{"formula": "orthorhombic AlSiTi", "sg": "Cmcm", "xc": "r2SCAN with the RPA's correction", "RPA-corrected mean E_vac for a set of vacancies [eV]": 1.56}